rhombohedral AgRhBa2 in R3m, rhombohedral / r2SCAN+rVV10 / mean interband ε2 from 800 to 2500 nm 23
hexagonal Sn2MnSc6 in P-62m, hexagonal / r2SCAN / mean interband ε2 from 800 to 2500 nm 28
monoclinic ZnAu2Cu2 in C2/m, monoclinic / r2SCAN / mean interband ε2 from 800 to 2500 nm 19
hexagonal Pt2Ni6LaCaB2 in P6/mmm, hexagonal / r2SCAN / mean interband ε2 from 800 to 2500 nm 38